- In3Zr3TiSe8 (R-3m): r²SCAN+rVV10 net magnetic moment 0.00 μB per formula unit
- ReB2-type manganese diboride (P63/mmc): r²SCAN net magnetic moment 0.00 μB per formula unit
- MnV8Y3Ge10 (Cm): PBE (remark: another spin order may be lower) net magnetic moment 1.89 μB per formula unit
- ScCeSb2 (Fd-3m): r²SCAN (remark: the magnetic order is undecided) net magnetic moment 0.00 μB per formula unit
- Ni4Co4Fe (I4/mmm): r²SCAN net magnetic moment 12.79 μB per formula unit
- AlInCl4 (P21/c): r²SCAN+rVV10 net magnetic moment 0.00 μB per formula unit
- PtEuGe3 (I4mm): PBEsol+SOC (remark: other calculations of this phase find no net moment) net magnetic moment 6.68 μB per formula unit
- Ca4Ga2N3H (P4mm): r²SCAN+rVV10 net magnetic moment 0.00 μB per formula unit
- TiCoCuSn (F-43m): r²SCAN net magnetic moment 0.00 μB per formula unit
- ReBi8As7S24 (P1): r²SCAN+rVV10 net magnetic moment 0.00 μB per formula unit
- IrY2Ge2 (C2/m): r²SCAN net magnetic moment 0.00 μB per formula unit
- anti-Ruddlesden-Popper Sr4Sb2O: r²SCAN net magnetic moment 0.00 μB per formula unit
- InZnAsTe (R3m): r²SCANh net magnetic moment 0.00 μB per formula unit
- ReCaO3 (Pnma): HSE06 net magnetic moment 0.00 μB per formula unit
- Li6KAsSe2 (P4/nmm): r²SCAN net magnetic moment 0.00 μB per formula unit
- Ga2InMgRu8Fe4 (I4/mmm): PBEsol (remark: another spin order may be lower) net magnetic moment 11.66 μB per formula unit
- Gd2OS2 (P21/c): HISS (remark: other calculations of this phase find no net moment) net magnetic moment 14.0 μB per formula unit
- YbNi2Si2 (I4/mmm): r²SCAN (remark: the magnetic order is undecided) net magnetic moment 0.00 μB per formula unit
- SnCaK2Cl6 (Fm-3m): r²SCAN+rVV10 net magnetic moment 0.00 μB per formula unit
- chromium(III) tetraphosphate (Cr2P4O13) (P21/c): r²SCAN+U net magnetic moment 6.00 μB per formula unit
- GaThSi (Imma): r²SCAN net magnetic moment 0.00 μB per formula unit
- Ni2PtFeMn2 (P4mm): PBEsol (remark: another spin order may be lower) net magnetic moment 11.69 μB per formula unit
- Cu2KRb3F9 (P-3m1): r²SCAN net magnetic moment 0.00 μB per formula unit
- PbAuDy (F-43m): PBEsol+SOC (remark: another spin order may be lower) net magnetic moment 4.65 μB per formula unit
- nickel nitride (Ni3N) (P-6m2): r²SCAN (remark: another spin order may be lower) net magnetic moment 0.70 μB per formula unit
- Ti5Te8 (R3): PBEsol net magnetic moment 0.00 μB per formula unit
- MoNd3O7 (P212121): HSE06 (remark: 4f moments left out) net magnetic moment 0.00 μB per formula unit
- Nb6EuK2F18 (R-3): r²SCAN net magnetic moment 7.00 μB per formula unit
- Pu2CeO4 (Fd-3m): r²SCAN+U net magnetic moment 11.95 μB per formula unit
- CeNiGe3 (Fmm2): HSE06 (remark: another spin order may be lower) net magnetic moment 1.00 μB per formula unit
- Co3CsO6 (P63/mcm): r²SCAN net magnetic moment 0.00 μB per formula unit
- In2RbCsF6 (F-43m): r²SCAN net magnetic moment 0.00 μB per formula unit